r2SCAN run on MnIr0.5Pd0.5 (space group P4/mmm), random substitutional alloy finished: formation energy = -0.46 eV per atom